Simulation summary

BaRu2GeP (space group I4mm) by r²SCAN-L => unit cell volume 206.8 Å³, number of formula units Z 2
CaNi4O8 (space group R-3m) by PET-OMat-S (machine-learned potential) => unit cell volume (hexagonal axes, 39 atoms) 473.1 Å³, volume per atom 12.13 Å³
strontium (Sr) (space group Fm-3m) by r²SCANh => cell volume (4 atoms) 230.6 Å³
Rb5Li6B11O22 (space group C2) by DFT (r2SCAN) => volume of the conventional unit cell 1091 Å³, number of atoms in the cell 88, volume per atom 12.40 Å³
Zr2Nb2Cr6CoNi (space group P2/m) by DFT (r2SCAN) => cell volume 167.9 Å³, number of atoms in the cell 12, volume per atom 13.99 Å³
Cu3Au3Ta2Te8 (space group R3m) by hybrid DFT (HSE06) => cell volume V (hexagonal axes) 1413 Å³, number of formula units Z 3
Sc3VO4Cl4 (space group Fmm2) by rVV10 => unit cell volume 870.1 Å³, number of formula units Z 4
WMo2Pt (space group P4/mmm) by DFT-PBEsol => unit cell volume 60.79 Å³, number of atoms in the cell 4
PdAu (space group R-3m) by EAM (force field) => unit cell volume (hexagonal axes) 95.06 Å³, number of formula units Z 3, volume per atom 15.84 Å³
Cu3GeSe3S (space group Cm) by DFT (r2SCAN) => unit cell volume (Z = 2) 323.8 Å³
NiRhAl2 (space group P4/mmm) by DFT-PBEsol => conventional cell volume 50.28 Å³, number of formula units Z 1, volume per atom 12.57 Å³
HfTa4CN3 (space group Cm) by SG4 => unit-cell volume (Z = 2) 211.4 Å³, volume per atom 11.74 Å³
KBaP3O9 (space group P-1) by r²SCAN+rVV10 => cell volume V 417.2 Å³, number of formula units Z 2
Th3As4 (space group R-3m) by PET-OMat-S (machine-learned potential) => unit cell volume (hexagonal axes) 572.9 Å³, number of atoms in the cell 21
BaMnSc2S5 (space group P21/m) by DFT (r2SCAN) => conventional cell volume 418.5 Å³, number of atoms in the cell 18
CsNaPo (space group P4/nmm) by DFT-PBEsol => cell volume V 249.8 Å³, number of atoms in the cell 6
LaYScAlO6 (space group P21) by DFT (r2SCAN) => volume of the conventional unit cell (Z = 2) 233.8 Å³
Na2FeO3 (space group C2/c) by DFT (r2SCAN) => volume of the unit cell 303.6 Å³, number of atoms in the cell 24, volume per atom 12.65 Å³
CaMnTiN3 (space group Pmmn) by DFT (r2SCAN) => unit-cell volume 139.9 Å³, number of atoms in the cell 12
double perovskite Ba2YbTaO6 by DFT (r2SCAN) => unit cell volume 592.4 Å³, number of formula units Z 4, volume per atom 14.81 Å³
Pd2CoIn (space group P4/mmm) by MS1 => unit cell volume (Z = 1) 61.08 Å³, volume per atom 15.27 Å³
anti-NiAs-type niobium mononitride by MACE-MPA-0 (machine-learned potential) => unit cell volume (Z = 2) 43.48 Å³
body-centered cubic niobium metal by r²SCAN+SOC => unit cell volume 36.00 Å³, number of atoms in the cell 2
Ag2Zn4AlGaSe8 (space group Amm2) by PET-MAD-S 1.6 (machine-learned potential) => unit cell volume 758.3 Å³, number of formula units Z 2